{"formula": "film of monoclinic BiScO3 (010) on cubic BeS (110)", "xc": "r²SCAN+rVV10", "shortest distance across [Å]": 1.56}
{"formula": "film of fcc Al (111) on pyroxene-type BiGaO3 (100), lattice match 3", "xc": "r²SCAN+rVV10", "shortest distance across [Å]": 1.78, "interface dipole [eV]": 0.824}
{"formula": "film of hexagonal WC (11-20) on monoclinic AlGa3N4 (010) [wurtzite (11-20)]", "xc": "r²SCAN+rVV10", "shortest distance across [Å]": 1.56, "interface dipole [eV]": 1.37}
{"formula": "film of hexagonal MoN (10-10) on cubic GaP (110)", "xc": "r²SCAN+rVV10", "shortest distance across [Å]": 1.95, "interface dipole [eV]": 0.380}
{"formula": "film of fcc Ag (100) on hexagonal AlN (10-10)", "xc": "r²SCAN+rVV10", "shortest distance across [Å]": 2.26, "interface dipole [eV]": -0.0707}
{"formula": "film of bcc Cr (110) on hexagonal WSe2 (0001)", "xc": "r²SCAN+rVV10", "shortest distance across [Å]": 2.47, "interface dipole [eV]": 0.657}
{"formula": "Pm-3m LuMg(111) on P-3m1 Ba5Ta4O15(0001)", "xc": "r²SCAN+rVV10", "shortest distance across [Å]": 2.09, "interface dipole [eV]": 0.79}
{"formula": "Fm-3m SrO(100) on Fd-3m La2Sn2O7(100)", "xc": "r²SCAN+rVV10", "shortest distance across [Å]": 2.01}
{"formula": "film of monoclinic Nb6C5 (11-1) on orthorhombic BaGeO3 (001), lattice match 2", "xc": "r²SCAN+rVV10", "shortest distance across [Å]": 2.12, "interface dipole [eV]": 2.04}
{"formula": "film of cubic V3Ge (100) on zinc-blende AlSb (110)", "xc": "r²SCAN+rVV10", "shortest distance across [Å]": 2.54, "interface dipole [eV]": -0.72}
{"formula": "film of hexagonal NbSe2 (0001) on rhombohedral LaCuO2 (11-20)", "xc": "r²SCAN+rVV10", "shortest distance across [Å]": 3.17, "interface dipole [eV]": 1.97}
{"formula": "Pm-3m FeRh(100) on Fm-3m CaSe(100)", "xc": "r²SCAN+rVV10", "shortest distance across [Å]": 2.75, "interface dipole [eV]": 1.51}
{"formula": "film of CsCl-type HoHg (110) on monoclinic SrNb2O6 (101)", "xc": "r²SCAN+rVV10", "shortest distance across [Å]": 2.10, "interface dipole [eV]": -0.394}
{"formula": "film of cubic LaCd (110) on half-Heusler LiZnN (110)", "xc": "r²SCAN+rVV10", "shortest distance across [Å]": 2.27, "interface dipole [eV]": 0.562}
{"formula": "film of cubic Na2S (111) on cubic SiC2N4 (111)", "xc": "r²SCAN+rVV10", "shortest distance across [Å]": 2.08}
{"formula": "film of tetragonal MoO2 (101) on cubic GaP (110)", "xc": "r²SCAN+rVV10", "shortest distance across [Å]": 1.67, "interface dipole [eV]": -1.01}
{"formula": "film of rhombohedral IrF3 (0001) on cubic BAs (110)", "xc": "r²SCAN+rVV10", "shortest distance across [Å]": 1.31, "interface dipole [eV]": 1.64}
{"formula": "film of hexagonal MnAs (10-10) on tetragonal Ga2AsP (100) [zincblende (110)]", "xc": "r²SCAN+rVV10", "shortest distance across [Å]": 2.45, "interface dipole [eV]": 0.02}
{"formula": "P6222 NbGe2(0001) on I-42d SiO2(101)", "xc": "r²SCAN+rVV10", "shortest distance across [Å]": 1.88}
{"formula": "film of Heusler Co2MnGe (100) on tetragonal LaCuOSe (102)", "xc": "r²SCAN+rVV10", "shortest distance across [Å]": 1.91, "interface dipole [eV]": 0.954}
{"formula": "Fm-3m Ag(111) on R-3m Sb2Te2Se(0001)", "xc": "r²SCAN+rVV10", "shortest distance across [Å]": 2.82, "interface dipole [eV]": 0.41}
{"formula": "film of orthorhombic Ru5Si3 (010) on rhombohedral InF3 (10-14)", "xc": "r²SCAN+rVV10", "shortest distance across [Å]": 1.74, "interface dipole [eV]": -1.85}
{"formula": "film of hexagonal TlInS2 (10-12) on cubic Ge (100), lattice match 2", "xc": "r²SCAN+rVV10", "shortest distance across [Å]": 2.37, "interface dipole [eV]": -0.397}
{"formula": "I4/mcm Fe2B(001) on I4/mcm Ba3SiO5(001)", "xc": "r²SCAN+rVV10", "shortest distance across [Å]": 1.35, "interface dipole [eV]": 4.42}